Calculated properties

1. rhombohedral BaBiO₃: rMS-RPBEl unit cell volume (hexagonal axes) 513.7 Å³, number of atoms in the cell 30
2. Sn₂Mg₂SSe₃ in No. 156: PET-OMAD-S (machine-learned potential) unit cell volume 236.6 Å³, number of atoms in the cell 8, volume per atom 29.57 Å³
3. Y₂PdGa in No. 11: r2SCAN unit cell volume 184.2 Å³, number of atoms in the cell 8
4. BeNi in Pm-3m: r2SCAN unit cell volume 17.36 Å³, number of formula units Z 1